Computed values

crystal & space group & theory & remark & result \\
\hline
AcHBr$_2$ & No. 194 & rev-vdW-DF2 & - & conventional cell volume 221.0 Å³; number of formula units Z 2; volume per atom 27.62 Å³ \\
wurtzite GaN & P63mc & SCAN & - & volume of the unit cell 46.75 Å³; number of formula units Z 2; volume per atom 11.69 Å³ \\
HfSiSe & P4/nmm & rVV10 & doubtful: it relaxed to a cell whose proportions differ from the given one's by over 8% & cell volume V (Z = 2) 116.7 Å³ \\
Sr$_2$CuS$_3$ & No. 71 & DFT-PBEsol & - & volume of the unit cell (12 atoms) 273.1 Å³ \\
ZnTe & P63mc & PET-OMAD-S (machine-learned potential) & - & unit-cell volume 336.1 Å³; number of atoms in the cell 12 \\
Na$_2$NbSbO$_6$ & No. 148 & SevenNet-0 (machine-learned potential) & - & unit-cell volume (hexagonal axes) 365.6 Å³; number of formula units Z 3; volume per atom 12.19 Å³ \\
Mo$_4$CdB$_4$ & No. 115 & r2SCAN+rVV10 & - & volume of the conventional unit cell 205.2 Å³; number of formula units Z 2 \\
Ti$_3$C$_2$V & No. 194 & r2SCAN+SOC & - & cell volume (Z = 2) 148.0 Å³ \\
Ba7CaSn8O24 & Pm-3m & rigid-ion Morse (force field) & - & unit cell volume 556.1 Å³; number of atoms in the cell 40 \\
TiNb & No. 65 & DFT-PBEsol & - & unit cell volume 68.16 Å³; number of formula units Z 2; volume per atom 17.04 Å³ \\
Ag$_2$Al$_2$TeS$_3$ & No. 5 & DFT (r2SCAN) & - & volume of the unit cell 373.4 Å³; number of formula units Z 2 \\
Se & C2221 & r2SCAN+D3(BJ) & - & volume of the conventional unit cell 235.7 Å³; number of atoms in the cell 8; volume per atom 29.47 Å³ \\
B2 MnZn & Pm-3m & DFT-PBE & - & cell volume V 27.70 Å³; number of atoms in the cell 2 \\
HoPd5Al2 & I4/mmm & DFT (r2SCAN) & - & unit-cell volume (Z = 2) 248.8 Å³ \\
W$_4$S$_5$Te$_3$ & No. 6 & SevenNet-0+D3(BJ) (machine-learned potential) & - & unit cell volume 242.5 Å³; number of formula units Z 1; volume per atom 20.21 Å³ \\
Al$_4$PAs$_3$ & No. 25 & DFT (LDA) & - & unit cell volume (8 atoms) 174.3 Å³ \\
Ta$_3$Co & No. 223 & r2SCAN+rVV10 & - & unit cell volume 128.0 Å³; number of atoms in the cell 8 \\
rhombohedral LaGaO3 & R-3c & HISS & - & volume of the unit cell (hexagonal axes, 30 atoms) 347.7 Å³; volume per atom 11.59 Å³ \\
CoPtCu2 & Pmmm & EAM (force field) & - & unit cell volume (Z = 1) 47.58 Å³; volume per atom 11.90 Å³ \\
AlBP$_2$ & No. 156 & DFT-PBEsol & - & cell volume V (4 atoms) 63.14 Å³; volume per atom 15.79 Å³ \\
Ti$_3$ZrN$_4$ & No. 187 & SevenNet-0 (machine-learned potential) & - & cell volume V (8 atoms) 82.41 Å³ \\
Cr$_4$GeSe$_8$ & No. 216 & DFT (r2SCAN) & - & unit cell volume 1155 Å³; number of atoms in the cell 52 \\
LiMgCdScTe$_4$ & No. 5 & DFT-PBEsol & - & unit cell volume (Z = 2) 530.9 Å³ \\
TiRh$_2$CuAl$_8$ & No. 65 & MACE-MPA-0 (machine-learned potential) & - & cell volume V (24 atoms) 421.3 Å³ \\
LiTi$_3$Co$_8$Si$_4$ & No. 221 & PET-OMat-S (machine-learned potential) & - & unit cell volume 183.7 Å³; number of atoms in the cell 16; volume per atom 11.48 Å³ \\
FeCoB$_2$ & No. 38 & DFT (LDA) & doubtful & cell volume V (8 atoms) 59.46 Å³ \\
alpha-GeTe & R3m & DFT-PBEsol & - & cell volume (hexagonal axes) 155.9 Å³; number of atoms in the cell 6 \\
tetragonal CaTiO3 & I4/mcm & DFT-PBEsol & - & conventional cell volume (Z = 4) 221.8 Å³ \\
wurtzite gallium phosphide & - & GFN1-xTB (tight binding) & - & volume of the unit cell 90.13 Å³; number of formula units Z 2 \\
CaIn$_2$Pb & No. 123 & WC & - & unit cell volume (Z = 1) 106.2 Å³ \\
Cu2CdGeS2Te2 & Fmm2 & hybrid DFT (HSE06) & - & unit cell volume (32 atoms) 776.4 Å³ \\
zinc silicon nitride & No. 156 & DFT-PBE & - & cell volume (4 atoms) 42.98 Å³ \\